In2Se2S [I41md] by HSE06 with independent particles → electronic permittivity by independent particles on HSE06's bands 5.01, absorption coefficient at 248 nm on HSE06's bands 54.72 per μm